Task: estimate the DFT (PBEsol) result for AgRhCa [Imma].
Answer: lowest zone-centre optic mode frequency (negative when imaginary) 69.42 cm-1, electron-phonon coupling parameter 0.495 and mean free path le of conduction electrons at 300 K 4.933 nm